Calculated properties

## K3Ge(OH)S3·H2O (space group P-1), Al on Ge's site
r2SCAN with HSE06 band edges results
remark: further charges may be stable
zero phonon line (electron capture at charge 0): 2.52 eV
relaxation energy (electron capture at charge 0): 1.12 eV
mean phonon energy (electron capture at charge 0): 63 meV
lower bound on the Huang Rhys factor (electron capture at charge 0): 17.7
classical barrier to nonradiative capture (electron capture at charge 0): 0.44 eV
emission peak if radiative (electron capture at charge 0): 1.40 eV

## V2AuGa (space group P4/nmm)
DFT (r2SCAN) results
formation energy: -0.19 eV per atom

## La3PS2 (space group P-3m1)
r2SCAN+rVV10 results
states at the Fermi level per eV per atom of its element (La 5d): 0.58
states at the Fermi level per eV per atom of its element (La 4f): 0.12
states at the Fermi level per eV per atom of its element (P 3p): 0.070
states at the Fermi level per eV per atom of its element (S 3p): 0.051

## Cu3Ag (space group P21/m)
DFT (r2SCAN) results
formation energy: 0.09 eV per atom

## B4MnW2(110) (space group Immm)
DFT-PBEsol results
surface energy: 2.34 J/m²

## Sc2ZrPd3 (space group Cmmm)
DFT (r2SCAN) results
states at the Fermi level: 0.81 per eV per atom

## KAu4In6 (space group P-6m2)
DFT (r2SCAN) results
resistivity times mean free path along worst axis: 22.0 ×10⁻¹⁶ Ω m²

## Ca7Ir2NiO12 (space group R32), at 300 K
r2SCAN+U results
median free path (heat carriers): 15 nm
median speed (heat carriers): 3.1 km/s
median lifetime (heat carriers): 4.3 ps

## K2S2SeTh (space group C2/m)
r2SCAN+rVV10 results
volume: 29.9 Å³ per atom

## AlHf5Hg4 (space group P4/mmm), on the lattice of Hf5Zn4Al
hybrid DFT (HSE06) results
density of states within about 0.2 eV of the Fermi level: 0.343 states/eV per atom

## ordered Ga0.5Al0.5Bi (space group I-42d)
r2SCAN+rVV10 results
wavelength (dip in reflectance): 520 nm
reflectance (dip in reflectance): 38 %

## Cr4AgZnSe8 (space group F-43m)
MS0 results
magnetic moment: 0.81 μB per atom

## As4CdGa2Si (space group I-42m)
MACE-MPA-0 (machine-learned potential) results
shear modulus (Hill average): 26.07 GPa
Young's modulus (Hill average): 68.71 GPa
elastic constant C11: 84.76 GPa
elastic constant C12: 53.71 GPa
elastic constant C13: 51.52 GPa
elastic constant C33: 82.64 GPa

## amorphous Sn77Zr23 oxide
r2SCAN+rVV10 results
remark: a learned potential made the glass; this method failed its lab check; its conductivities tend to be low
Allen-Feldman thermal conductivity at 300 K: 0.866 W/(m K)
thermal diffusivity at 300 K: 0.355 mm²/s

## Be4C5Ti3(01-18) (space group R-3m)
DFT (r2SCAN) results
surface energy: 1.73 J/m²

## rock-salt ScAs (space group Fm-3m)
r2SCAN+SOC results
density of states within about 0.2 eV of the Fermi level: 0.109 states/eV per atom